| Formula | Symmetry | Method | Result |
|---|---|---|---|
| Sc₆HfZrO₁₂ | Pm | r²SCAN | cell volume 220.6 Å³; number of formula units Z 1; volume per atom 11.03 Å³ |
| BAs | P6₃/mmc | GFN1-xTB (tight binding) | cell volume 68.47 Å³; number of formula units Z 2 |